DFT results

* Sr2SiSe4 in #62: r²SCAN+rVV10 calculated density 3.93 g cm⁻³, energy above the convex hull of competing phases 40 meV per atom, E_coh 4.37 eV/atom
* RbTaCl6 in F-43m: r²SCAN+rVV10 calculated density 3.30 g cm⁻³, energy above the convex hull of competing phases 24 meV per atom, E_coh 4.00 eV/atom
* Cs3Au3P2 in R-3m: r2SCAN calculated density 6.68 g cm⁻³, E_coh 3.00 eV/atom
* Zr5Al3 in P63/mcm: r2SCAN calculated density 5.35 g cm⁻³, energy above the convex hull of competing phases 62 meV per atom, E_coh 5.29 eV/atom, electronic density of states at the Fermi level N(E_F) 1.10 per eV per atom [experimental value: Zr5Al3 (phase not stated): density 5.392 g/cm³ (X-ray density)]
* lithium nickel dioxide (LiNiO2) in #141: r²SCAN+U calculated density 4.92 g cm⁻³, energy above the convex hull of competing phases 30 meV per atom, electronic density of states at the Fermi level N(E_F) 0.15 per eV per atom [experimental value: LiNiO2 (layered, R-3m): density 4.8 g/cm³ (theoretical (crystallographic) density)]
* K2Mn3S4 in #21: r2SCAN calculated density 2.95 g cm⁻³, energy above the convex hull of competing phases 14 meV per atom, E_coh 3.87 eV/atom [experimental value: K2Mn3S4 (orthorhombic): density 2.83 g/cm³ (single crystal, X-ray)]
* LaPdSb in P63/mmc, no spin: r2SCAN calculated density 7.95 g cm⁻³, E_coh 4.79 eV/atom, electronic density of states at the Fermi level N(E_F) 0.178 per eV per atom
* Sb2O3 in R3m: r2SCAN calculated density 4.31 g cm⁻³, E_coh 3.99 eV/atom [experimental value: Sb2O3 (phase not stated): density 5.7 g/cm³ (powder, relative density of pigment), cohesive energy 4.0547 eV per atom (0 K)]
* Li3Y2AsP2 in #166: r²SCAN+rVV10 calculated density 3.85 g cm⁻³, energy above the convex hull of competing phases 20 meV per atom, E_coh 4.29 eV/atom
* La3Cd5In in #189: PBEsol calculated density 7.86 g cm⁻³, electronic density of states at the Fermi level N(E_F) 0.72 per eV per atom
* Ti2Si2O7 in #12, spin-paired calculation: r2SCAN calculated density 3.64 g cm⁻³, E_coh 6.52 eV/atom
* LiBi2SbO6 in #14: r2SCAN calculated density 8.33 g cm⁻³, energy above the convex hull of competing phases 33 meV per atom, E_coh 4.12 eV/atom
* CaRu2Ga2 in #139: r2SCAN calculated density 7.01 g cm⁻³, E_coh 4.37 eV/atom, electronic density of states at the Fermi level N(E_F) 0.58 per eV per atom
* Rb2CuPtO4 in #65: r2SCAN calculated density 6.94 g cm⁻³, energy above the convex hull of competing phases 81 meV per atom, E_coh 3.83 eV/atom
* Na3Mn2S4 in #15: r2SCAN calculated density 2.68 g cm⁻³, energy above the convex hull of competing phases 21 meV per atom, E_coh 3.58 eV/atom, electronic density of states at the Fermi level N(E_F) 0.12 per eV per atom
* alpha-Bi2O3 in P21/c: r²SCAN+rVV10 calculated density 9.52 g cm⁻³, energy above the convex hull of competing phases -52 meV per atom, E_coh 4.07 eV/atom [experimental value: density 9.371 g/cm³ (α (bismite), X-ray), cohesive energy 3.61 eV per atom (heats of formation)]